{"formula": "Nb₂AlO₆", "sg": "P4₂/mnm", "case": "double counting: following, bands: pbesol, kelvin: 600", "xc": "PBEsol+DMFT at 600 K, paramagnetic", "DMFT bandgap E_g in the PM phase [eV]": 0.0, "maximum persistent local magnetic moment along one axis in the paramagnetic state (DMFT) [Bohr magnetons]": 0.33, "largest equal-time local moment along one axis in DMFT [Bohr magnetons]": 1.40}
{"formula": "Na4MgTeO6", "sg": "C2", "case": "Ho on Na's site, site 2b at 0 0.16 0.5", "xc": "r2SCAN with HSE06 band edges", "remark": "further charges may be stable", "emission linewidth at room temperature for hole capture by the 0 charge state [eV]": 0.67}
{"formula": "Pd₂Mo", "sg": "Immm", "xc": "r2SCAN+rVV10", "signed spin polarisation of the current (majority +, minority −) [%]": 0.00, "v_F (rms) [10⁵ m/s]": 5.20, "min. plasma freq. over all directions [eV]": 4.52, "bulk resistivity times mean free path, ρ_0λ [10⁻¹⁶ Ω m²]": 8.7, "ρλ figure of merit along the optimum axis [10⁻¹⁶ Ω m²]": 6.1, "resistivity times electron mean free path along the axis where the product is largest [10⁻¹⁶ Ω m²]": 13.6}
{"formula": "PuLiCl₅", "sg": "C2/c", "xc": "r2SCAN+U", "opposite-spin valence band edge below the VBM [eV]": 0.35, "conduction band edge splitting ΔE_c between spin channels [eV]": 1.09}
{"formula": "Au₂RhZr", "sg": "P4/nmm", "xc": "r2SCAN", "interband part of Im ε(ω) at a photon energy of 3 eV": 16, "interband part of Im ε(ω) at a photon energy of 5 eV": 10}
{"formula": "Fe2MnGe", "sg": "Fm-3m", "xc": "r2SCAN", "mean Bader effective charge Q_B of Fe [e]": 0.00, "mean Bader effective charge Q_B of Mn [e]": 0.41, "mean Bader effective charge Q_B of Ge [e]": -0.40}
{"formula": "GeSi₂O₆", "sg": "C2/c", "case": "at 600 kelvin", "xc": "r2SCAN", "isochoric volumetric heat capacity [MJ/(m³ K)]": 2.52}
{"formula": "cuprous nitride", "sg": "Pm-3m", "case": "Cu vacancy", "xc": "r2SCAN with HSE06 band edges", "(0/-1) level relative to the valence band maximum [eV]": 0.07, "(0/-1) level's depth below the conduction band minimum [eV]": 0.80}
{"formula": "epsilon-hafnium dihydride", "xc": "HSE06 + SOC", "thermopower S (undoped, a direction, 300 K) [uV/K]": -5, "thermopower S (undoped, a direction, 600 K) [uV/K]": -10, "thermopower S (undoped, a direction, 900 K) [uV/K]": -16, "S_c (undoped, 300 K) [uV/K]": -5, "S_c (undoped, 600 K) [uV/K]": -11, "S_c (undoped, 900 K) [uV/K]": -18}
{"formula": "ordered Cs₀.₅Rb₀.₅CaAs", "sg": "P4mm", "xc": "r2SCAN+rVV10", "formation energy per atom [eV/atom]": -1.06}
{"formula": "BiLaCa", "sg": "I4/mmm", "xc": "r2SCAN+rVV10", "magnetization [T]": 0.053, "spin polarization P at the Fermi energy [%]": 5}
{"formula": "RuMg₁₆La₂", "sg": "R3m", "xc": "r2SCAN", "electric field gradient V_zz at Ru [×10²¹ V/m²]": 16.4, "electric field gradient asymmetry η at the ruthenium nucleus": 0.00, "unsigned quadrupole coupling constant (QCC) of Ru [MHz]": 182, "highest ν_NQR(Ru) [MHz]": 54.7}
{"formula": "Ga₄AgPd₃La₂", "sg": "P-4m2", "xc": "r2SCAN", "ε′(633 nm)": -9.2, "optical dielectric constant (imaginary part, 633 nm)": 14}
{"formula": "Immm Li2PdO2(001) on P63/mmc YCuO2(10-10)", "xc": "r2SCAN+rVV10 with HSE06 band edges", "valence band offset ΔE_v (positive if lower in the substrate) [eV]": -0.55, "conduction band offset ΔE_c (positive if lower in the substrate) [eV]": -1.23}
{"formula": "R-3c Ga₂O₃ (0001) on a R-3m Sb₂Te₃ (0001) substrate", "xc": "r2SCAN+rVV10", "work of separation [J/m²]": 0.427, "minimum interfacial distance [Å]": 2.91, "interfacial dipole shift [eV]": 0.845}
{"formula": "RhCu6", "sg": "R-3m", "xc": "r2SCAN", "reflectivity (450 nm) [%]": 61, "reflectivity (550 nm) [%]": 66, "reflectivity (633 nm) [%]": 69, "reflectivity (650 nm) [%]": 69}
{"formula": "ZrP₅", "sg": "P2₁/m", "xc": "r2SCAN", "first-neighbor distance r(P–P) [Å]": 2.18, "distance between the nearest zirconium and phosphorus atoms [Å]": 2.71}
{"formula": "GaZn₂Ag₈", "sg": "C2/m", "xc": "r2SCAN", "4p-projected electron count per Ga site in the occupied bands": 2.7, "gallium 4p band centre (filled states only, Fermi level at zero) [eV]": -3.30}
{"formula": "TaKAs₂", "sg": "I-42d", "xc": "PBEsol", "remark": "doubtful: the cell is unstable against strain in DFT", "elastic stiffness constant C11 [GPa]": 41.09, "elastic stiffness constant C12 [GPa]": 18.23, "elastic stiffness constant C13 [GPa]": 17.16, "elastic stiffness constant C33 [GPa]": 19.49, "elastic stiffness constant C44 [GPa]": -8.35}
{"formula": "B8 barium monoxide", "xc": "r2SCAN0, of the electrons alone, at long wavelengths", "birefringence": 0.034, "optical refractive index": 1.930, "experiment": "BaO (halite type, Fm-3m): refractive index = 1.958 (at 589 nm)"}
{"formula": "Sc₂Sr₂O₅", "sg": "C2/m", "case": "at p = 2.5 GPa", "xc": "r2SCAN", "lowest Γ-point phonon frequency excluding acoustic modes (imaginary reported as negative) [cm^-1]": 118.9, "mean electronic dielectric constant ε_∞": 3.942, "long-wavelength refractive index n_∞ averaged over polarisation directions": 1.986}
{"formula": "AlZnPt₂", "sg": "P4/mmm", "xc": "r2SCAN", "mean Bader effective charge Q_B of Pt [e]": -1.35, "mean Bader effective charge Q_B of Zn [e]": 0.61, "mean Bader effective charge Q_B of Al [e]": 2.10}
{"formula": "Sc4Ag3", "sg": "I4/mmm", "xc": "r2SCAN", "magnetization [T]": 0.23, "spin polarization P at the Fermi energy [%]": 30}
{"formula": "BaYCuSe3", "sg": "Cmcm", "xc": "r2SCAN + SOC", "remark": "The undoped crystal's own electrons and holes change the coefficient by 10 μV/K or more up to 10¹⁸ per cm³ at 900 K, and the second set's often at heavier doping and lower temperature too. Those values hang on the gap, and on giving electrons and holes the same relaxation time. r2SCAN usually makes a gap too narrow. HSE06 gives these bands a gap of 1.68 eV", "Seebeck coefficient at zero doping and 600 K with 1/τ(E) ∝ DOS(E) [uV/K]": -500, "Seebeck coefficient at zero doping and 900 K with 1/τ(E) ∝ DOS(E) [uV/K]": -480}